First-principles data

| Formula | Space group | Theory | Result |
|---|---|---|---|
| strontium difluoride | No. 136 | PET-MAD-S 1.6+D3(BJ) (machine-learned potential) | cell volume (Z = 2) 115.9 Å³; volume per atom 19.32 Å³ |
| Au4Si | No. 87 | BEEF-vdW | cell volume V 181.6 Å³; number of atoms in the cell 10 |
| Nowotny–Juza lithium zinc arsenide | - | PBEsol | volume of the conventional unit cell 203.5 Å³; number of formula units Z 4 |
| BaHf2S4 | No. 10 | r2SCAN+rVV10 | unit-cell volume (7 atoms) 169.5 Å³; volume per atom 24.21 Å³ |
| Na | P63/mmc | PBE | cell volume V (2 atoms) 74.19 Å³ |
| W3MoS8 | No. 187 | vdW-DF-cx | unit cell volume 212.0 Å³; number of formula units Z 1 |
| CaLa2Au2 | No. 127 | r²SCAN | unit cell volume 289.8 Å³; number of formula units Z 2; volume per atom 28.98 Å³ |
| CsAlTe2 | No. 40 | PBEsol | cell volume 707.9 Å³; number of formula units Z 4 |